With r2SCAN, we obtain for sodium lithium copper oxide (NaLi₂Cu₂O₄) (space group C2/m) a G of 44.2 GPa, a Young modulus of 111 GPa, a Poisson ratio of 0.26, a calculated density of 4.02 g/cm^3, a bulk modulus B of 59.4 GPa and a universal anisotropy index A^U of 3.3.